{"formula": "Ti3Nb2C4", "sg": "C2/m", "xc": "GGA-PBEsol", "E_f [eV per atom]": -0.83}